{"formula": "Heusler Ni2TiGa", "sg": "Fm-3m", "xc": "r2SCAN", "electrons per atom (filled shells, Ga 4p)": 2.8, "band centre from the Fermi level (filled shells, Ga 4p) [eV]": -3.75}
{"formula": "Sc6GeSi2S3", "sg": "C2/m", "xc": "r2SCAN", "mean Bader charge (Sc) [e]": 1.62, "mean Bader charge (Ge) [e]": -1.75, "mean Bader charge (Si) [e]": -1.79, "mean Bader charge (S) [e]": -1.47}
{"formula": "ScCu3Ga2", "sg": "P63/mmc", "xc": "r2SCAN", "width of hyperbolic range [eV]": 0.08, "mean interband ε2 from 800 to 2500 nm": 42}
{"formula": "MgHgNpI6", "sg": "P312", "xc": "r²SCAN+rVV10", "sizes of spin moments (with spin-orbit coupling, Np) [μB]": 3.06}
{"formula": "alpha-magnesium sulphate", "case": "C_{O} defect, 8f (0, 0.25, 0.06)", "xc": "r²SCAN with HSE06 band edges", "transition level above valence band (+2/+1) [eV]": 2.37, "transition level below conduction band (+2/+1) [eV]": 5.42, "transition level above valence band (+1/0) [eV]": 3.24, "transition level below conduction band (+1/0) [eV]": 4.54, "transition level above valence band (-1/-2) [eV]": 5.86, "transition level below conduction band (-1/-2) [eV]": 1.93}
{"formula": "Cu15Hg8ReSi8Te24S8", "sg": "P1", "case": "(100) slab", "xc": "r²SCAN+rVV10", "surface energy [J/m2]": 0.44}
{"formula": "anticotunnite disodium sulfide", "xc": "r²SCAN+rVV10", "theoretical band gap [eV]": 2.89}
{"formula": "Ti5MoC6", "sg": "C2/m", "xc": "r2SCAN", "bulk modulus [GPa]": 281}
{"formula": "B2 PrMg(110) on orthorhombic GeSe(001)", "xc": "r²SCAN+rVV10", "remark": "this method failed a lab check: work of separation", "work of separation [J/m²]": 1.99}
{"formula": "Sr3Ca2Sb3", "sg": "P63/mcm", "xc": "r²SCAN+rVV10", "field gradient Vzz (Sr) [×10²¹ V/m²]": -4.57, "field gradient's asymmetry (Sr)": 0.50, "quadrupole coupling size (Sr) [MHz]": 33.7, "highest NQR line (Sr) [MHz]": 5.50, "field gradient Vzz (Ca) [×10²¹ V/m²]": 0.26, "field gradient's asymmetry (Ca)": 0.00}
{"formula": "Ge3Sb2O9", "sg": "P63/m", "case": "electrons", "xc": "r²SCAN with spin–orbit coupling", "highest power factor over relaxation time (300 K) [×10¹⁰ W/(m K² s)]": 10, "highest power factor over relaxation time (600 K) [×10¹⁰ W/(m K² s)]": 21, "highest power factor over relaxation time (900 K) [×10¹⁰ W/(m K² s)]": 28}
{"formula": "Ba3HfNb4O15", "sg": "P4bm", "xc": "HSE06", "theoretical band gap [eV]": 3.68}
{"formula": "Mg3Ag7Ga2", "sg": "I4/mmm", "xc": "r2SCAN", "mean Bader basin volume (Mg) [Å³]": 6.0, "mean Bader basin volume (Ag) [Å³]": 21.6, "mean Bader basin volume (Ga) [Å³]": 18.9}
{"formula": "monoclinic Ga2S3", "sg": "Cc", "case": "Ga on S's site, site 4a at 0.2 0.09 0.63, in the growth that favours it most", "xc": "r²SCAN with HSE06 band edges", "remark": "further charges may be stable", "formation energy with Fermi level in mid gap [eV]": 1.96}
{"formula": "ordered TiGa0.2Al0.8", "sg": "P4/mmm", "xc": "r2SCAN", "formation energy [eV/atom]": -0.46}
{"formula": "spinel Er2MgSe4", "xc": "r²SCAN+rVV10 shifted to the HSE06 gap", "remark": "4f levels left out", "refractive index at long wavelengths": 2.40, "electronic permittivity": 5.74, "refractive index at 589 nm": 2.56, "onset of direct absorption at 1 per μm [eV]": 3.09, "theoretical onset above band gap [eV]": 0.91, "onset of direct absorption at 10 per μm [eV]": 3.52}
{"formula": "CaMg4Ag5", "sg": "P4/mmm", "xc": "r2SCAN", "colour CIELAB (L*)": 91, "colour CIELAB (a*)": -1, "colour CIELAB (b*)": -1, "colour CIELAB (C*)": 1}
{"formula": "BaGeTeO6", "sg": "P-6c2", "xc": "r2SCAN", "electron Frohlich coupling": 2.34, "electron polaron binding [meV]": 131, "electron polaron mass [m_e]": 0.80, "hole Frohlich coupling": 4.46, "hole polaron binding [meV]": 263, "hole polaron mass [m_e]": 6.3}
{"formula": "Mg5RhPt6", "sg": "Immm", "xc": "r2SCAN", "states at the Fermi level [per eV per atom]": 0.37}
{"formula": "Be2HgSSe2", "sg": "Cmc21", "xc": "SevenNet-l3i5 (machine-learned potential)", "volume [Å³/atom]": 19.9}
{"formula": "Sr2EuCu2GaO7", "sg": "Ima2", "xc": "r2SCAN", "energy above hull [meV/atom]": 0.0, "cohesive energy [eV/atom]": 5.03, "density [g/cm³]": 6.21}
{"formula": "Ti5Ge3", "sg": "I4/mcm", "xc": "r2SCAN", "log moment slope with log volume": 3.14, "hydrostatic bulk modulus [GPa]": 132}
{"formula": "Na2U2PuSe6", "sg": "C2/m", "xc": "r²SCAN+rVV10", "mean Bader basin volume (Na) [Å³]": 9.7, "mean Bader basin volume (U) [Å³]": 21.6, "mean Bader basin volume (Pu) [Å³]": 21.6, "mean Bader basin volume (Se) [Å³]": 37.8}
{"formula": "Ba4Ga3Ge", "sg": "Pmm2", "case": "neutral Ba vacancy (next to 8 Ba, 3 Ga and 4 Ge), 32-atom cell", "xc": "HSE06", "density of states within about 0.4 eV of the Fermi level [states/eV per atom]": 0.664}
{"formula": "cesium tetrabromogallate (CsGaBr4)", "sg": "Pnma", "xc": "r2SCAN", "formation energy [eV/atom]": -1.43}
{"formula": "La3ZnN", "sg": "Pm-3m", "xc": "r²SCAN+rVV10", "mean Bader basin volume (La) [Å³]": 26.1, "mean Bader basin volume (Zn) [Å³]": 36.7, "mean Bader basin volume (N) [Å³]": 14.4}
{"formula": "Na5AsS4Br2", "sg": "Amm2", "xc": "r²SCAN with independent particles and HSE06's gap, at long wavelengths", "long-wave birefringence by independent particles": 0.035, "long-wave refractive index by independent particles": 1.86}
{"formula": "antiperovskite Sr3SnO", "sg": "Pm-3m", "case": "holes", "xc": "HSE06 with spin–orbit coupling", "Seebeck coefficient at 600 K (doping 1e+18 per cm³) [μV/K]": 12, "Seebeck coefficient at 600 K (doping 1e+19 per cm³) [μV/K]": 101, "Seebeck coefficient at 600 K (doping 1e+20 per cm³) [μV/K]": 76}
{"formula": "Re2Al", "sg": "I4/mmm", "xc": "r2SCAN", "reflectance (450 nm) [%]": 50, "reflectance (550 nm) [%]": 47, "reflectance (633 nm) [%]": 48, "reflectance (650 nm) [%]": 48}
{"formula": "Cs2Li2SiO4", "sg": "P-1", "xc": "r2SCAN", "mean Bader charge (Cs) [e]": 0.83, "mean Bader charge (Li) [e]": 0.89, "mean Bader charge (Si) [e]": 3.28, "mean Bader charge (O) [e]": -1.68}
{"formula": "Li8Nb2O9", "sg": "P-1", "xc": "r2SCAN", "electrons per atom (filled shells, Nb 4d)": 2.6, "band centre from the valence band top (filled shells, Nb 4d) [eV]": -3.38, "electrons per atom (filled shells, O 2p)": 5.1, "band centre from the valence band top (filled shells, O 2p) [eV]": -1.79}
{"formula": "Ba3Y2O6", "sg": "I4/mmm", "case": "Co on Y's site", "xc": "the study of a defect in HSE06 (in r²SCAN's lattice)", "defect's donor level by HSE06, below the conduction-band bottom [eV]": 3.23, "defect's acceptor level by HSE06, above the valence-band top [eV]": 1.72, "defect's deepest level by HSE06, from the nearer band edge [eV]": 1.72}